r²SCAN+rVV10 gives AgGaSnO2 (No. 164) a volume of 14.2 Å^3/atom.

r²SCAN+rVV10 gives melt-quenched amorphous SiH (atomic ratio Si:H = 79:21, density 2.302 g/cm³) (remark: a learned potential made the glass) a harmonic heat capacity at 500 K of 0.933 J/(g K) and a harmonic heat capacity at 600 K of 0.970 J/(g K).

DFT-PBEsol predicts that Cs3RbK2As2 (No. 156) (on the lattice of Cs3RbK2Sb2) has a density of states within about 0.2 eV of the Fermi energy of 0.787 states/eV per atom.

DFT (r2SCAN) gives Mg5Rh6P (No. 71) an average QTAIM atomic volume of Mg of 5.1 Å³, an average QTAIM atomic volume of Rh of 21.9 Å³ and an average QTAIM atomic volume of P of 13.3 Å³.

DFT (r2SCAN) predicts that the (010) Y2CrMoCSi2 surface (No. 8) (3.7 Å film) has a surface formation energy of 2.02 J/m^2.

hybrid DFT (HSE06) predicts that an In-on-Te antisite (In_Te) in In6TeO12 (No. 148) (remark: further charges may be stable) has a (0/-1) level relative to the valence band maximum of 0.57 eV, a (0/-1) level's depth below the conduction band minimum of 2.30 eV, a (-1/-2) level relative to the valence band maximum of 1.07 eV, a (-1/-2) level's depth below the conduction band minimum of 1.79 eV, a (-2/-3) level relative to the valence band maximum of 1.50 eV and a (-2/-3) level's depth below the conduction band minimum of 1.37 eV.

hybrid DFT (HSE06) gives ZnNiP2O7 (No. 2) a magnitude of the largest Ni magnetic moment within atomic spheres of 1.72 μ_B.

rMS-RPBEl gives a Bi substitutional on Te (Bi_Te) (next to 2 V and 1 Zr) in a sheet of Zr2VS4Te2 (1 in 6) (remark: doubtful: it includes the strain energy of another functional's geometry) a substitutional energy of 0.94 eV.